Calculated properties

## orthorhombic Ag3LiO2 in Ibam, orthorhombic, element: Ag
r2SCAN meta-GGA results
lowest frequency by r2SCAN among the optical phonons at the zone's centre and the waves that double the cell: 36 cm⁻¹